First-principles data

1. SrAu₆Zn [P4/mmm]: r2SCAN (remark: elastically unstable) elastic stiffness constant C11 90.1 GPa, elastic stiffness constant C12 95.7 GPa, elastic stiffness constant C13 91.0 GPa, elastic stiffness constant C33 132 GPa, elastic stiffness constant C44 26.9 GPa, elastic stiffness constant C66 6.1 GPa
2. KH2PO3S [Cm]: r2SCAN elastic stiffness constant C11 37.3 GPa, elastic stiffness constant C12 26.8 GPa, elastic stiffness constant C13 13.9 GPa, elastic stiffness constant C22 59.3 GPa, elastic stiffness constant C23 8.1 GPa, elastic stiffness constant C33 42.2 GPa
3. SrBiO3 [R3]: r2SCAN elastic stiffness constant C11 168 GPa, elastic stiffness constant C12 107 GPa, elastic stiffness constant C13 58.5 GPa, elastic stiffness constant C33 112 GPa, elastic stiffness constant C44 40.8 GPa, elastic stiffness constant C14 -0.7 GPa
4. LaRu₂PN [Cmcm]: r2SCAN elastic stiffness constant C11 249 GPa, elastic stiffness constant C12 164 GPa, elastic stiffness constant C13 151 GPa, elastic stiffness constant C22 358 GPa, elastic stiffness constant C23 139 GPa, elastic stiffness constant C33 303 GPa
5. In₂Ta₃Te₆ [R32]: r2SCAN+rVV10 elastic stiffness constant C11 101 GPa, elastic stiffness constant C12 25.2 GPa, elastic stiffness constant C13 19.0 GPa, elastic stiffness constant C33 67.3 GPa, elastic stiffness constant C44 22.4 GPa, elastic stiffness constant C14 -0.1 GPa
6. Ca₅LaAg₆ [Cmmm]: r2SCAN elastic stiffness constant C11 70.4 GPa, elastic stiffness constant C12 24.7 GPa, elastic stiffness constant C13 32.2 GPa, elastic stiffness constant C22 73.9 GPa, elastic stiffness constant C23 32.6 GPa, elastic stiffness constant C33 62.1 GPa
7. CuInHfSeS₂ [Cmcm]: r2SCAN (remark: elastically unstable) elastic stiffness constant C44 -3.9 GPa, elastic stiffness constant C55 31.6 GPa, elastic stiffness constant C66 16.1 GPa
8. BaNiF₄ [Cmc2₁]: r2SCAN+U and HSE06 elastic stiffness constant C11 152 GPa, elastic stiffness constant C12 39.3 GPa, elastic stiffness constant C13 64.6 GPa, elastic stiffness constant C22 80.7 GPa, elastic stiffness constant C23 34.3 GPa, elastic stiffness constant C33 96.3 GPa
9. Ag₅ScF₈ [C2]: r2SCAN elastic stiffness constant C46 -0.6 GPa
10. monoclinic CuF₂: r2SCAN elastic stiffness constant C46 -8.7 GPa
11. Ru₅Sn₇ [I4mm]: r2SCAN elastic stiffness constant C11 230 GPa, elastic stiffness constant C12 111 GPa, elastic stiffness constant C13 108 GPa, elastic stiffness constant C33 184 GPa, elastic stiffness constant C44 55.1 GPa, elastic stiffness constant C66 70.7 GPa
12. K₃VO₃S [P2₁/m]: r2SCAN elastic stiffness constant C44 19.3 GPa, elastic stiffness constant C55 16.5 GPa, elastic stiffness constant C66 12.6 GPa, elastic stiffness constant C15 4.7 GPa, elastic stiffness constant C25 -0.2 GPa, elastic stiffness constant C35 -0.3 GPa
13. Y₃(BO₃)S₃ [P1̄]: r2SCAN elastic stiffness constant C24 -15.0 GPa, elastic stiffness constant C25 8.1 GPa, elastic stiffness constant C26 4.2 GPa, elastic stiffness constant C34 -1.8 GPa, elastic stiffness constant C35 7.0 GPa, elastic stiffness constant C36 -3.9 GPa
14. Cu₂Au₇ [P3̄1m]: r2SCAN elastic stiffness constant C11 185 GPa, elastic stiffness constant C12 138 GPa, elastic stiffness constant C13 131 GPa, elastic stiffness constant C33 204 GPa, elastic stiffness constant C44 27.9 GPa, elastic stiffness constant C15 12.1 GPa
15. NiSbO₂ [C222₁]: r2SCAN+U elastic stiffness constant C44 38.3 GPa, elastic stiffness constant C55 59.3 GPa, elastic stiffness constant C66 17.6 GPa
16. Sc₃Ir₂Sn [P4/mmm]: r2SCAN elastic stiffness constant C11 246 GPa, elastic stiffness constant C12 55.7 GPa, elastic stiffness constant C13 69.7 GPa, elastic stiffness constant C33 171 GPa, elastic stiffness constant C44 41.1 GPa, elastic stiffness constant C66 46.5 GPa
17. HfZr₂N [R3̄m]: r2SCAN elastic stiffness constant C11 299 GPa, elastic stiffness constant C12 74.3 GPa, elastic stiffness constant C13 63.3 GPa, elastic stiffness constant C33 281 GPa, elastic stiffness constant C44 51.0 GPa, elastic stiffness constant C14 35.0 GPa
18. RbBrO₃ [R3m]: r2SCAN elastic stiffness constant C11 45.8 GPa, elastic stiffness constant C12 13.9 GPa, elastic stiffness constant C13 14.7 GPa, elastic stiffness constant C33 28.3 GPa, elastic stiffness constant C44 15.5 GPa, elastic stiffness constant C14 -1.5 GPa
19. YCo₃Si₇ [R3̄c]: r2SCAN elastic stiffness constant C11 317 GPa, elastic stiffness constant C12 85.9 GPa, elastic stiffness constant C13 76.3 GPa, elastic stiffness constant C33 385 GPa, elastic stiffness constant C44 134 GPa, elastic stiffness constant C14 -5.3 GPa
20. SrPd₂Si₂ [I4/mmm]: r2SCAN elastic stiffness constant C11 166 GPa, elastic stiffness constant C12 59.5 GPa, elastic stiffness constant C13 77.3 GPa, elastic stiffness constant C33 144 GPa, elastic stiffness constant C44 58.6 GPa, elastic stiffness constant C66 37.5 GPa
21. MgCrSe₂ [P4/mmm]: r2SCAN elastic stiffness constant C11 132 GPa, elastic stiffness constant C12 52.4 GPa, elastic stiffness constant C13 35.8 GPa, elastic stiffness constant C33 152 GPa, elastic stiffness constant C44 40.4 GPa, elastic stiffness constant C66 58.1 GPa
22. SmIr₃B₂ [P6/mmm]: r2SCAN elastic stiffness constant C11 474 GPa, elastic stiffness constant C12 127 GPa, elastic stiffness constant C13 211 GPa, elastic stiffness constant C33 303 GPa, elastic stiffness constant C44 135 GPa
23. MnMo₆Te₆ [C2/m]: r2SCAN+rVV10 elastic stiffness constant C11 81.7 GPa, elastic stiffness constant C12 26.6 GPa, elastic stiffness constant C13 15.0 GPa, elastic stiffness constant C22 212 GPa, elastic stiffness constant C23 10.7 GPa, elastic stiffness constant C33 35.0 GPa
24. FeV₃O₈ [Cm]: r2SCAN+U and HSE06 elastic stiffness constant C46 -2.4 GPa